Calculated properties

Calculations on the Ti3Sn(1 1 1) surface (Pm-3n) with r2SCAN yield a surface energy of 1.84 J/m2. Calculations on the Eu(BH4)2(0 1 0) surface (Pbcn) (2 H termination above Eu) with r2SCAN yield a surface energy of 0.24 J/m2. Calculations on the NaAg8Al4(1 1 1) surface (I4/mmm) with r2SCAN yield a surface energy of 0.99 J/m2. With r2SCAN, we obtain for the Sc4SiS2(0 1 1) surface (Cmcm) a surface energy of 1.09 J/m2. With r2SCAN+rVV10, we obtain for the Cs3HTe2(1 0 1) surface (P2_1/c) a surface energy of 0.24 J/m2. Calculations on the Ca3N2(10-11) surface (P-3m1) (8.9 Å slab) with WC (remark: doubtful: it includes the strain energy of another functional's geometry) yield a surface energy of 0.87 J/m2. With r2SCAN, we obtain for the Heusler Fe2CrAl(1 1 1) surface a surface energy of 2.71 J/m2. Calculations on the BaAs2O6(1 1 0) surface (C2/c) with r2SCAN yield a surface energy of 0.50 J/m2. With r2SCAN, we obtain for the Mg6PtAg5(0 0 1) surface (Cmmm) a surface energy of 1.06 J/m2. Calculations on the La2NiAgZn(0 1 0) surface (P2_1/m) (9.0 Å slab) with r2SCAN yield a surface energy of 1.00 J/m2. Calculations on the In2Se(10-11) surface (P-3m1) (8.9 Å slab) with HSE06 (remark: doubtful: it includes the strain energy of another functional's geometry) yield a surface energy of 0.27 J/m2. Calculations on the RuGa3(2 1 2) surface (P4_2/mnm) with r2SCAN (remark: may be polar) yield a surface energy of 1.53 J/m2.